{"compound": "potassium yttrium copper oxide KYCu2O4", "space_group": "P4/mmm", "method": "r²SCAN", "magnetic moment [μB per formula unit]": 0.00}
{"compound": "Mg6Au intermetallic", "space_group": "Cmcm", "method": "r²SCAN", "magnetic moment [μB per formula unit]": 0.00}
{"compound": "L12 Fe3Pt", "space_group": "Pm-3m", "method": "LDA", "magnetic moment [μB per formula unit]": 7.90}
{"compound": "Sr2Ge2Bi", "space_group": "Cmmm", "method": "r²SCAN", "magnetic moment [μB per formula unit]": 0.00}
{"compound": "Sm3Mg2N5S2", "space_group": "P4/nmm", "method": "r²SCAN+rVV10", "remark": "4f moments left out", "magnetic moment [μB per formula unit]": 0.00}
{"compound": "L12 LuPt3", "space_group": "Pm-3m", "method": "r²SCAN", "magnetic moment [μB per formula unit]": 0.00}
{"compound": "MgPt4NiPd3", "space_group": "Fmm2", "method": "PBEsol", "remark": "another spin order may be lower", "magnetic moment [μB per formula unit]": 0.71}
{"compound": "cesium osmium oxide CsOs2O6", "space_group": "Fd-3m", "method": "PBE0", "remark": "in its own antiferromagnetic order", "magnetic moment [μB per formula unit]": 0.00}
{"compound": "copper nickel oxide CuNi3O4", "space_group": "Cmmm", "method": "r²SCAN", "magnetic moment [μB per formula unit]": 1.00}
{"compound": "GaGeI3Br2", "space_group": "P-1", "method": "r²SCAN+D4", "magnetic moment [μB per formula unit]": 0.00}
{"compound": "AmOBr (americium(III) oxybromide)", "space_group": "P4/nmm", "method": "r²SCAN", "magnetic moment [μB per formula unit]": 6.0}
{"compound": "Pt3AsTe2", "space_group": "Cmcm", "method": "r²SCAN", "magnetic moment [μB per formula unit]": 0.00}
{"compound": "potassium zinc cobalt fluoride K2ZnCoF6", "space_group": "Fm-3m", "method": "r²SCAN+U", "magnetic moment [μB per formula unit]": 0.00}
{"compound": "Ag(C3H4N2)2(BF4)", "space_group": "P-1", "method": "r²SCAN+D4", "magnetic moment [μB per formula unit]": 0.00}
{"compound": "barium beryllium oxide BaBeO2", "space_group": "Cmce", "method": "r²SCAN+rVV10", "magnetic moment [μB per formula unit]": 0.00}
{"compound": "Hf6Fe5Ir", "space_group": "Cmmm", "method": "r²SCAN", "magnetic moment [μB per formula unit]": 0.00}
{"compound": "silver barium lanthanum telluride AgBaLaTe3", "space_group": "Cmcm", "method": "r²SCAN+rVV10", "magnetic moment [μB per formula unit]": 0.00}
{"compound": "RhPS", "space_group": "Pbca", "method": "r²SCAN+rVV10", "magnetic moment [μB per formula unit]": 0.00}
{"compound": "gadolinium copper fluoride GdCuF6", "space_group": "R-3m", "method": "HSE06", "remark": "another spin order may be lower", "magnetic moment [μB per formula unit]": 9.00}
{"compound": "copper indium oxide Cu5InO4", "space_group": "P21/c", "method": "r²SCAN", "magnetic moment [μB per formula unit]": 0.00}
{"compound": "rubidium sodium niobium fluoride Rb2NaNbF6", "space_group": "I4/mmm", "method": "r²SCAN", "remark": "the magnetic order is undecided", "magnetic moment [μB per formula unit]": 2.0}
{"compound": "titanium rhenium silicide TiReSi4", "space_group": "Cmmm", "method": "r²SCAN", "magnetic moment [μB per formula unit]": 0.00}
{"compound": "strontium nickel gallium oxide SrNi2Ga2O7", "space_group": "C2/c", "method": "PBE+U", "magnetic moment [μB per formula unit]": 0.00}
{"compound": "europium gadolinium erbium telluride Eu7GdEr8Te16", "space_group": "R-3m", "method": "r²SCAN+rVV10", "remark": "4f moments left out; the magnetic order is undecided", "magnetic moment [μB per formula unit]": 14.25}